Calculated properties

gamma-AlBaF5 (No. 4) was studied in DFT-r2SCAN, where its formation energy equals -4.1 eV atom⁻¹. Within DFT-r2SCAN, Co3In4 (R-3m) is found to have a Drude plasma energy ħΩ_p of 2.65 eV, a square root of the mean-square Fermi velocity of 2.74 ×10⁵ m/s, a resistivity–mean free path product (ρλ) of 21.6 ×10⁻¹⁶ Ω m², a minimum unscreened plasma frequency of 1.97 eV, a maximum Drude plasma frequency of 2.94 eV and a best-axis ρλ of 17.9 ×10⁻¹⁶ Ω m². Within r2SCAN+rVV10, AlTa4Te4Se4 (F-43m) is found to have a cohesive energy of 5.16 eV atom⁻¹, a calculated density of 8.06 g/cc and an E_form (SOC) of -0.698 eV atom⁻¹. KPtIO6 (P312) was studied in r2SCAN + SOC, where its spin splitting of the valence band equals 150 meV and its CB spin splitting equals 160 meV. RuSi2O6 (No. 4) was studied in DFT-r2SCAN, where its calculated density equals 3.92 g/cc, its energy above the convex hull of competing phases equals 61 meV/atom, its cohesive energy equals 5.98 eV atom⁻¹ and its Fermi-level density of states equals 0.07 per eV per atom. Within DFT-r2SCAN, PtMnPbO6 (No. 163) is found to have an absolute value of the spin moment μS at the Mn site (SOC included) of 2.47 μB. Al3CuNiPdZr3 (No. 174) ((11-20) in-plane biaxial strain of +1.5%, no out-of-plane cell relaxation) was studied in DFT-r2SCAN, where its computed energy gap equals 0.0 eV. Ru2PtBa6O12Cl2 (No. 164) was studied in DFT-r2SCAN, where its pressure coefficient of the band gap dE_g/dP equals -8.0 meV/GPa, its computed volume deformation potential of the band gap aV equals 0.47 eV, its computed volume deformation potential of the minimum direct band gap equals 0.44 eV, its d ln μ/d ln V of the magnetic moment μ equals 0.05 and its bulk modulus (K) equals 59.4 GPa.